Computed values

V4WCr [P4/mmm]
functional: HSE06
unit cell volume: 78.83 Å³
number of atoms in the cell: 6

Mg₂SrN₂ [P3̄m1, no. 164]
functional: HSE06
volume of the conventional unit cell (5 atoms): 71.25 Å³

monoclinic CaC₂-II
functional: PBEsol
unit cell volume (Z = 4): 187.2 Å³

La11Au12GaBi16 [P-4]
functional: PBEsol
cell volume: 1073 Å³
number of formula units Z: 1